| crystal | method | remark | log10 of the hole concentration in cm⁻³ | acceptor ionization energy [eV] | chemical potential excess over saturation [eV] |
|---|---|---|---|---|---|
| 4H polytype of SiC containing 10^18.8 B dopant atoms/cm³ after growth at 2200 °C in a 10^−1 bar hydrogen ambient with anion share 0.9 | r2SCAN | hydrogen from H2 or its compound with the anion, whichever gives it the lower chemical potential | 18.01 | 0.165 | -0.763 |